Simulation summary

Formula & Symmetry & Method & Result \\
\hline
Rb2Be2Si2O7 & Pnn2 & DFT (r2SCAN) & average Bader charge of Rb 0.88 e; average Bader charge of Be 1.76 e; average Bader charge of Si 3.34 e; average Bader charge of O -1.71 e \\
BeS & P4_2/mnm, no. 136 & DFT (r2SCAN) & average Bader charge of Be 1.68 e; average Bader charge of S -1.68 e \\
Hg2ReF6 & Cmmm, no. 65 & r2SCAN+rVV10 & average Bader charge of Hg 0.49 e; average Bader charge of Re 2.90 e; average Bader charge of F -0.65 e \\
LaRh4Bi & F-43m, no. 216 & DFT (r2SCAN) & average Bader charge of La 1.44 e; average Bader charge of Rh -0.46 e; average Bader charge of Bi 0.39 e \\
Rb7O2BrCl2 & Imm2, no. 44 & r2SCAN+rVV10 & average Bader charge of Rb 0.80 e; average Bader charge of O -1.51 e; average Bader charge of Br -0.84 e; average Bader charge of Cl -0.86 e \\
Hf5Co2 & C2/c, no. 15 & DFT (r2SCAN) & average Bader charge of Hf 0.96 e; average Bader charge of Co -2.41 e \\
Pd2Pt5In & Pbam, no. 55 & DFT (r2SCAN) & average Bader charge of Pd 0.02 e; average Bader charge of Pt -0.22 e; average Bader charge of In 1.07 e \\
Y2Ti2O5Te2 & I4/mmm, no. 139 & r2SCAN+rVV10 & average Bader charge of Y 2.00 e; average Bader charge of Ti 2.28 e; average Bader charge of O -1.27 e; average Bader charge of Te -1.10 e \\
ZnPt(CN)6 & Fm-3m, no. 225 & DFT (r2SCAN) & average Bader charge of Zn 1.46 e; average Bader charge of Pt 1.08 e; average Bader charge of C 0.95 e; average Bader charge of N -1.37 e \\
Sr2Rh3PtGe4 & P-4m2, no. 115 & DFT (r2SCAN) & average Bader charge of Sr 1.40 e; average Bader charge of Rh -0.76 e; average Bader charge of Pt -0.93 e; average Bader charge of Ge 0.11 e \\
HfTa4Mo & C2/m & DFT (r2SCAN) & average Bader charge of Hf 0.87 e; average Bader charge of Ta -0.05 e; average Bader charge of Mo -0.68 e \\
BaPtBi & C2/m & r2SCAN+rVV10 & average Bader charge of Ba 1.30 e; average Bader charge of Pt -0.90 e; average Bader charge of Bi -0.40 e \\
Na2LaInI6 & R3, no. 146 & r2SCAN+rVV10 & average Bader charge of Na 0.87 e; average Bader charge of La 1.89 e; average Bader charge of In 0.67 e; average Bader charge of I -0.72 e \\
KIn2PuI6 & R3 & r2SCAN+U & average Bader charge of K 0.84 e; average Bader charge of In 0.67 e; average Bader charge of Pu 1.80 e; average Bader charge of I -0.66 e \\
C19H17N & P21 & r2SCAN+rVV10 & average Bader charge of C 0.02 e; average Bader charge of H 0.05 e; average Bader charge of N -1.23 e \\
MnFeP4O12 & C2/c & r2SCAN+U & average Bader charge of Mn 1.65 e; average Bader charge of Fe 1.58 e; average Bader charge of P 3.89 e; average Bader charge of O -1.56 e \\
GeIrSe4 & C2/m, no. 12 & r2SCAN+rVV10 & average Bader charge of Ge 0.94 e; average Bader charge of Ir 0.29 e; average Bader charge of Se -0.31 e \\
ScCo2Ni4 & I4/mmm, no. 139 & DFT (r2SCAN) & average Bader charge of Sc 1.61 e; average Bader charge of Co 0.03 e; average Bader charge of Ni -0.42 e \\
NaAcOsO6 & P312, no. 149 & DFT (r2SCAN) & average Bader charge of Na 0.88 e; average Bader charge of Ac 2.42 e; average Bader charge of Os 3.02 e; average Bader charge of O -1.05 e \\
ZnInF5 & C2/c & DFT (r2SCAN) & average Bader charge of Zn 1.56 e; average Bader charge of In 2.23 e; average Bader charge of F -0.76 e \\
Cr3Ga & Fm-3m, no. 225 & DFT (r2SCAN) & average Bader charge of Cr 0.20 e; average Bader charge of Ga -0.61 e \\
LiTlSrBr4 & P2_1/m, no. 11 & r2SCAN+rVV10 & average Bader charge of Li 0.88 e; average Bader charge of Tl 0.72 e; average Bader charge of Sr 1.60 e; average Bader charge of Br -0.80 e \\
Sr2GeSe2S2 & Ama2, no. 40 & r2SCAN+rVV10 & average Bader charge of Sr 1.55 e; average Bader charge of Ge 1.21 e; average Bader charge of Se -1.01 e; average Bader charge of S -1.14 e \\
Sr2Mn2O5 & Pbam, no. 55 & r2SCAN+U & average Bader charge of Sr 1.60 e; average Bader charge of Mn 1.73 e; average Bader charge of O -1.33 e \\
BaMg3Zn2 & P6/mmm & DFT (r2SCAN) & average Bader charge of Ba 1.10 e; average Bader charge of Mg 1.07 e; average Bader charge of Zn -2.15 e \\
RbCuSbCl6 & P1, no. 1 & r2SCAN+U+rVV10 & average Bader charge of Rb 0.88 e; average Bader charge of Cu 1.01 e; average Bader charge of Sb 1.69 e; average Bader charge of Cl -0.60 e \\
Ti4ZnSnC2 & P-6m2, no. 187 & DFT (r2SCAN) & average Bader charge of Ti 1.49 e; average Bader charge of Zn -0.90 e; average Bader charge of Sn -0.87 e; average Bader charge of C -2.10 e \\
CeAu3Al7 & R-3c & DFT (r2SCAN) & average Bader charge of Ce 1.47 e; average Bader charge of Au -3.49 e; average Bader charge of Al 1.28 e \\
CrPd6Au & P4/mmm & DFT (r2SCAN) & average Bader charge of Cr 1.06 e; average Bader charge of Pd -0.15 e; average Bader charge of Au -0.18 e \\
Cu2CdSn3S8 & R-3m, no. 166 & DFT (r2SCAN) & average Bader charge of Cu 0.55 e; average Bader charge of Cd 1.03 e; average Bader charge of Sn 1.67 e; average Bader charge of S -0.89 e \\
Mn3F10 & P-1, no. 2 & r2SCAN+U & average Bader charge of Mn 2.11 e; average Bader charge of F -0.63 e \\
W2Ni5Ir2 & P-1, no. 2 & DFT (r2SCAN) & average Bader charge of W 0.92 e; average Bader charge of Ni -0.08 e; average Bader charge of Ir -0.73 e \\